Within DFT (r2SCAN), Sc3RuPt2 [P4/mmm] is found to have an elastic tensor component C11 of 242 GPa, an elastic tensor component C12 of 126 GPa, an elastic tensor component C13 of 101 GPa, an elastic tensor component C33 of 256 GPa, an elastic tensor component C44 of 60.1 GPa and an elastic tensor component C66 of 68.2 GPa. Within r2SCAN+rVV10, C10H10Br8N2Sn [P-1] is found to have an elastic tensor component C44 of 9.9 GPa, an elastic tensor component C55 of 5.1 GPa, an elastic tensor component C66 of 6.9 GPa, an elastic tensor component C14 of -1.6 GPa, an elastic tensor component C15 of -1.2 GPa and an elastic tensor component C16 of 0.3 GPa. LiP₅ [Pna2₁] was studied in DFT (r2SCAN), where its elastic tensor component C11 equals 85.9 GPa, its elastic tensor component C12 equals 19.8 GPa, its elastic tensor component C13 equals 16.7 GPa, its elastic tensor component C22 equals 56.1 GPa, its elastic tensor component C23 equals 9.5 GPa and its elastic tensor component C33 equals 144 GPa. Within DFT (r2SCAN), dolomite-type SrSn(BO3)2 [R-3] is found to have an elastic tensor component C11 of 256 GPa, an elastic tensor component C12 of 86.8 GPa, an elastic tensor component C13 of 80.3 GPa, an elastic tensor component C33 of 125 GPa, an elastic tensor component C44 of 42.5 GPa and an elastic tensor component C14 of 17.7 GPa. Fe₄ZrHf [F-43m] was studied in DFT (r2SCAN), where its elastic tensor component C11 equals 245 GPa, its elastic tensor component C12 equals 93.8 GPa and its elastic tensor component C44 equals 102 GPa. NbCsB₂O₆ [Pmn2₁] was studied in DFT (r2SCAN), where its elastic tensor component C11 equals 165 GPa, its elastic tensor component C12 equals 31.0 GPa, its elastic tensor component C13 equals 34.8 GPa, its elastic tensor component C22 equals 84.5 GPa, its elastic tensor component C23 equals 25.9 GPa and its elastic tensor component C33 equals 101 GPa. AlYSe₃ [Pm] was studied in r2SCAN+rVV10 and r2SCAN, where its elastic tensor component C46 equals 3.6 GPa. YCrP₂O₈ [P-3m1] was studied in r2SCAN+U, where its elastic tensor component C11 equals 238 GPa, its elastic tensor component C12 equals 96.8 GPa, its elastic tensor component C13 equals 80.2 GPa, its elastic tensor component C33 equals 203 GPa, its elastic tensor component C44 equals 65.6 GPa and its elastic tensor component C14 equals 36.6 GPa. AlV₄SiC₂ [P-6m2] was studied in DFT (r2SCAN), where its elastic tensor component C11 equals 342 GPa, its elastic tensor component C12 equals 95.9 GPa, its elastic tensor component C13 equals 143 GPa, its elastic tensor component C33 equals 344 GPa and its elastic tensor component C44 equals 176 GPa. Within DFT (r2SCAN), GaZnRh₄Fe₂ [P4/mmm] is found to have an elastic tensor component C11 of 372 GPa, an elastic tensor component C12 of 120 GPa, an elastic tensor component C13 of 161 GPa, an elastic tensor component C33 of 328 GPa, an elastic tensor component C44 of 126 GPa and an elastic tensor component C66 of 83.4 GPa. C24H20N6O2 [P-1] was studied in r2SCAN+rVV10, where its elastic tensor component C24 equals -6.3 GPa, its elastic tensor component C25 equals 2.3 GPa, its elastic tensor component C26 equals -7.6 GPa, its elastic tensor component C34 equals -5.3 GPa, its elastic tensor component C35 equals 5.4 GPa and its elastic tensor component C36 equals -5.9 GPa. Within r2SCAN+U and HSE06, Mo₂TaO₈ [Cm] is found to have an elastic tensor component C46 of 1.5 GPa. Within DFT (r2SCAN), Au₃Pt₃Mg₂ [Pmmm] is found to have an elastic tensor component C44 of 88.7 GPa, an elastic tensor component C55 of 83.9 GPa and an elastic tensor component C66 of 74.0 GPa. Within r2SCAN+rVV10, francisite-type BiCu₃O₈Se₂I is found to have an elastic tensor component C44 of 26.5 GPa, an elastic tensor component C55 of 15.1 GPa and an elastic tensor component C66 of 31.4 GPa. Within DFT (r2SCAN), Y4ZnSeS2 [P2/m] is found to have an elastic tensor component C46 of 22.4 GPa. Within DFT (r2SCAN), IrRh₂RuLa₆ [R3] is found to have an elastic tensor component C11 of 73.2 GPa, an elastic tensor component C12 of 42.7 GPa, an elastic tensor component C13 of 42.9 GPa, an elastic tensor component C33 of 76.7 GPa, an elastic tensor component C44 of 21.1 GPa and an elastic tensor component C14 of -0.5 GPa. Within DFT (r2SCAN), Zr₈C₃N₂ [C2/m] is found to have an elastic tensor component C44 of 70.5 GPa, an elastic tensor component C55 of 71.4 GPa, an elastic tensor component C66 of 124 GPa, an elastic tensor component C15 of 13.5 GPa, an elastic tensor component C25 of -9.4 GPa and an elastic tensor component C35 of 0.6 GPa. SrCu2Zn3 [Cmcm] was studied in DFT (r2SCAN), where its elastic tensor component C11 equals 102 GPa, its elastic tensor component C12 equals 47.6 GPa, its elastic tensor component C13 equals 40.5 GPa, its elastic tensor component C22 equals 115 GPa, its elastic tensor component C23 equals 67.7 GPa and its elastic tensor component C33 equals 120 GPa. Within DFT (r2SCAN), Sc₆Ge₂Te₃S [C2/m] is found to have an elastic tensor component C44 of 70.0 GPa, an elastic tensor component C55 of 45.4 GPa, an elastic tensor component C66 of 40.5 GPa, an elastic tensor component C15 of 13.5 GPa, an elastic tensor component C25 of -7.7 GPa and an elastic tensor component C35 of -6.6 GPa. Within DFT (r2SCAN), IrYGe₂ [Immm] is found to have an elastic tensor component C44 of 70.8 GPa, an elastic tensor component C55 of 38.3 GPa and an elastic tensor component C66 of 61.8 GPa. Nb₁₅Ta [Cmmm] was studied in DFT (r2SCAN), where its elastic tensor component C44 equals 58.4 GPa, its elastic tensor component C55 equals 15.2 GPa and its elastic tensor component C66 equals 11.6 GPa. HfMgSr₂S₅ [Cmc2₁] was studied in DFT (r2SCAN), where its elastic tensor component C11 equals 113 GPa, its elastic tensor component C12 equals 22.9 GPa, its elastic tensor component C13 equals 24.5 GPa, its elastic tensor component C22 equals 69.5 GPa, its elastic tensor component C23 equals 28.5 GPa and its elastic tensor component C33 equals 49.8 GPa. NdBe13 [Fm-3c] was studied in DFT (r2SCAN), where its elastic tensor component C11 equals 286 GPa, its elastic tensor component C12 equals 24.1 GPa and its elastic tensor component C44 equals 125 GPa. AgBiP2S6 [P-1] was studied in r2SCAN+rVV10, where its elastic tensor component C24 equals -7.0 GPa, its elastic tensor component C25 equals 0.5 GPa, its elastic tensor component C26 equals -4.2 GPa, its elastic tensor component C34 equals -10.4 GPa, its elastic tensor component C35 equals -5.2 GPa and its elastic tensor component C36 equals -2.5 GPa. Within r2SCAN+rVV10, U₃PbCs₄S₁₂ [Im-3m] is found to have an elastic tensor component C11 of 122 GPa, an elastic tensor component C12 of 18.1 GPa and an elastic tensor component C44 of 19.1 GPa. Ag₂GeSiS₄ [Pmn2₁] was studied in DFT (r2SCAN), where its elastic tensor component C44 equals 6.5 GPa, its elastic tensor component C55 equals 16.4 GPa and its elastic tensor component C66 equals 9.9 GPa. Pd₂Mo₃N [P4₁32] was studied in DFT (r2SCAN), where its elastic tensor component C11 equals 448 GPa, its elastic tensor component C12 equals 207 GPa and its elastic tensor component C44 equals 139 GPa. Within DFT (r2SCAN), Ni₂La₃Si₄ [C2/m] is found to have an elastic tensor component C11 of 155 GPa, an elastic tensor component C12 of 66.6 GPa, an elastic tensor component C13 of 53.0 GPa, an elastic tensor component C22 of 161 GPa, an elastic tensor component C23 of 67.4 GPa and an elastic tensor component C33 of 161 GPa. Sc3Hf2N4 [C2/m] was studied in DFT (r2SCAN), where its elastic tensor component C46 equals 13.4 GPa. Within DFT (r2SCAN), Ga₂Ca₃Ge₄O₁₄ [C2] is found to have an elastic tensor component C46 of 7.1 GPa. Al₁₂CaO₁₉ [P6₃mc] was studied in DFT (r2SCAN), where its elastic tensor component C11 equals 417 GPa, its elastic tensor component C12 equals 187 GPa, its elastic tensor component C13 equals 103 GPa, its elastic tensor component C33 equals 278 GPa and its elastic tensor component C44 equals 107 GPa. BiBa₄PO [I4mm] was studied in r2SCAN+rVV10, where its elastic tensor component C11 equals 63.9 GPa, its elastic tensor component C12 equals 29.8 GPa, its elastic tensor component C13 equals 22.5 GPa, its elastic tensor component C33 equals 66.5 GPa, its elastic tensor component C44 equals 16.7 GPa and its elastic tensor component C66 equals 24.2 GPa.